{"formula": "Hf2SiGe", "sg": "Pmmm", "xc": "LAK", "volume of the conventional unit cell (4 atoms) [Å³]": 74.47}
{"formula": "HgGa4As4S", "sg": "No. 160", "xc": "PBEsol", "volume of the conventional unit cell (hexagonal axes) [Å³]": 693.3, "number of atoms in the cell": 30, "volume per atom [Å³]": 23.11}
{"formula": "LaRu3Si2", "sg": "P6/mmm", "xc": "PBEsol", "cell volume V (Z = 1) [Å³]": 97.97}
{"formula": "NiPt", "sg": "No. 187", "xc": "r2SCAN", "unit cell volume (2 atoms) [Å³]": 26.71}
{"formula": "Ho3Au2", "sg": "P4/mbm", "xc": "r2SCAN", "unit cell volume [Å³]": 244.8, "number of atoms in the cell": 10, "volume per atom [Å³]": 24.48}
{"formula": "Al8C3Si2Ge", "sg": "Cm", "xc": "LDA", "volume of the conventional unit cell (28 atoms) [Å³]": 426.5}
{"formula": "titanium(IV) sulfide", "sg": "No. 164", "xc": "GFN1-xTB (tight binding)", "remark": "doubtful: it relaxed to a cell whose proportions differ from the given one's by over 8%", "unit cell volume [Å³]": 51.95, "number of formula units Z": 1}
{"formula": "PbMg3Se2Te2", "sg": "Pm", "xc": "PBE", "cell volume V (16 atoms) [Å³]": 530.2}